{"formula": "Ta3ZrN4", "sg": "P-6m2", "xc": "rev-vdW-DF2", "unit-cell volume [Å³]": 89.08, "number of formula units Z": 1, "volume per atom [Å³]": 11.13}
{"formula": "PdPtFe2", "sg": "No. 139", "xc": "SevenNet-0 (machine-learned potential)", "unit-cell volume [Å³]": 110.8, "number of formula units Z": 2}
{"formula": "PtNi2Si2", "sg": "P4/mbm", "xc": "MACE-MPA-0 (machine-learned potential)", "cell volume [Å³]": 123.3, "number of atoms in the cell": 10}
{"formula": "Si3GeO8", "sg": "No. 5", "xc": "SevenNet-l3i5 (machine-learned potential)", "unit cell volume (24 atoms) [Å³]": 370.3}
{"formula": "Ge2STe", "sg": "No. 123", "xc": "r²SCAN", "unit cell volume [Å³]": 93.84, "number of formula units Z": 1}
{"formula": "Cd5Mg2STe6", "sg": "No. 8", "xc": "r²SCAN", "unit-cell volume (Z = 2) [Å³]": 927.9}
{"formula": "InMnCu2", "sg": "No. 225", "xc": "r²SCAN", "conventional cell volume (16 atoms) [Å³]": 235.7}
{"formula": "Fe3Mn", "sg": "No. 12", "xc": "MEAM (force field)", "remark": "doubtful", "volume of the unit cell [Å³]": 95.40, "number of formula units Z": 2}
{"formula": "Ni3FeB2", "sg": "No. 42", "xc": "r²SCAN", "unit cell volume (Z = 4) [Å³]": 209.5}
{"formula": "GdCuO2", "sg": "R-3m", "xc": "r²SCAN", "cell volume (hexagonal axes, 12 atoms) [Å³]": 192.0, "volume per atom [Å³]": 16.00}
{"formula": "KMg4SbBi2", "sg": "No. 123", "xc": "r²SCAN", "unit-cell volume (Z = 1) [Å³]": 251.7, "volume per atom [Å³]": 31.47}
{"formula": "wurtzite magnesium sulfide", "sg": "No. 186", "xc": "MACE-MPA-0 (machine-learned potential)", "unit cell volume [Å³]": 92.78, "number of atoms in the cell": 4}
{"formula": "Ta3Nb2", "sg": "No. 12", "xc": "GGA-PBEsol", "cell volume [Å³]": 176.1, "number of atoms in the cell": 10}
{"formula": "GaIn8Y7Te16", "sg": "No. 166", "xc": "HSEsol", "unit cell volume (hexagonal axes, 96 atoms) [Å³]": 3045}
{"formula": "LaAu4Sb", "sg": "F-43m", "xc": "AM05", "unit-cell volume [Å³]": 503.2, "number of formula units Z": 4}
{"formula": "2H-YCuO2", "sg": "P63/mmc", "xc": "r2SCAN+D3(BJ)-ATM", "volume of the conventional unit cell (8 atoms) [Å³]": 121.6}